Simulation summary

According to r2SCAN, YMgRh2 (space group Fm-3m, cubic) has an energy above hull of 0.0 meV/atom, a cohesive energy of 4.88 eV/atom, a states at Fermi level of 0.43 per eV per atom, an unenhanced Sommerfeld coefficient of 4.00 mJ/(mol K²) and a density of 7.62 g/cm³.
According to r2SCAN, PrMgNi4H4 (space group Pmn21, orthorhombic) has an energy above hull of 84 meV/atom, a states at Fermi level of 0.20 per eV per atom, an unenhanced Sommerfeld coefficient of 4.7 mJ/(mol K²), a density of 6.61 g/cm³ and a net moment without 4f moments of 0.00 μB per formula unit.
At the r2SCAN level, Ta2Ni4Zn3 (space group P-3m1, trigonal) shows an energy above hull of 78 meV/atom, a cohesive energy of 4.51 eV/atom, a states at Fermi level of 0.63 per eV per atom, an unenhanced Sommerfeld coefficient of 13.41 mJ/(mol K²), a density of 11.3 g/cm³ and a formation energy with spin-orbit coupling of -0.187 eV/atom.
At the r2SCAN level, CaBe13 (space group Fm-3c, cubic) shows an energy above hull of 0.0 meV/atom, a cohesive energy of 3.78 eV/atom, a states at Fermi level of 0.10 per eV per atom, an unenhanced Sommerfeld coefficient of 3.5 mJ/(mol K²) and a density of 1.94 g/cm³. When it is measured, the density is 1.904 g/cm³ (X-ray density).
According to r2SCAN, Co8RhS8 (space group Fm-3m) has an energy above hull of 12 meV/atom, a cohesive energy of 4.41 eV/atom, a states at Fermi level of 0.27 per eV per atom, an unenhanced Sommerfeld coefficient of 10.9 mJ/(mol K²) and a density of 5.81 g/cm³.
At the r2SCAN level, TaNb (space group Pm-3m) shows an energy above hull of 11 meV/atom, a cohesive energy of 7.19 eV/atom, a states at Fermi level of 1.33 per eV per atom, an unenhanced Sommerfeld coefficient of 6.24 mJ/(mol K²), a density of 12.6 g/cm³ and a formation energy with spin-orbit coupling of 0.002 eV/atom. Experimentally, Nb0.5Ta0.5 (alloy, Im-3m) has a Sommerfeld coefficient of 6.53 mJ/(mol K²).
At the r2SCAN level, HfTi6In5 (space group Immm, orthorhombic) shows an energy above hull of 35 meV/atom, a cohesive energy of 4.08 eV/atom, a states at Fermi level of 0.66 per eV per atom, an unenhanced Sommerfeld coefficient of 18.7 mJ/(mol K²), a density of 7.40 g/cm³ and a formation energy with spin-orbit coupling of -0.215 eV/atom.
At the r2SCAN level, MgIn3Ga4 (space group C2/m, monoclinic) shows an energy above hull of 105 meV/atom, a cohesive energy of 2.49 eV/atom, a states at Fermi level of 0.40 per eV per atom, an unenhanced Sommerfeld coefficient of 7.60 mJ/(mol K²) and a density of 6.10 g/cm³.
According to r2SCAN+U, holmium nickelate perovskite (HoNiO3) (space group Pnma, orthorhombic) has an energy above hull of 0.0 meV/atom, a states at Fermi level of 0.13 per eV per atom, an unenhanced Sommerfeld coefficient of 1.50 mJ/(mol K²), a density of 8.62 g/cm³ and a net moment without 4f moments of 1 μB per formula unit.
At the r2SCAN level, Ba2MgAu7 (space group P-4m2, tetragonal) shows an energy above hull of 82 meV/atom, a cohesive energy of 3.55 eV/atom, a states at Fermi level of 0.43 per eV per atom, an unenhanced Sommerfeld coefficient of 10.0 mJ/(mol K²), a density of 11.46 g/cm³ and a formation energy with spin-orbit coupling of -0.566 eV/atom.
At the r2SCAN+rVV10 level, La4ScTe5 (space group R-3m) shows an energy above hull of 29 meV/atom, a cohesive energy of 5.08 eV/atom, a states at Fermi level of 0.69 per eV per atom, an unenhanced Sommerfeld coefficient of 16.3 mJ/(mol K²), a density of 6.45 g/cm³ and a formation energy with spin-orbit coupling of -1.711 eV/atom.
At the r2SCAN level, PdPtAu14 (space group Amm2, orthorhombic) shows an energy above hull of 16 meV/atom, a cohesive energy of 3.61 eV/atom, a states at Fermi level of 0.30 per eV per atom, an unenhanced Sommerfeld coefficient of 11.2 mJ/(mol K²), a density of 18.43 g/cm³ and a formation energy with spin-orbit coupling of -0.010 eV/atom.